{"formula": "In4Mg3Ni2", "sg": "C2/m", "xc": "r2SCAN meta-GGA", "electrons per atom (filled shells, Ni 3d)": 9.0, "band centre from the Fermi level (filled shells, Ni 3d) [eV]": -1.61, "electrons per atom (filled shells, In 5s)": 1.3, "band centre from the Fermi level (filled shells, In 5s) [eV]": -5.73, "electrons per atom (filled shells, In 5p)": 2.7, "band centre from the Fermi level (filled shells, In 5p) [eV]": -3.12}
{"formula": "Hf7O16Ti", "sg": "P1", "xc": "r2SCAN meta-GGA", "bulk modulus [GPa]": 159}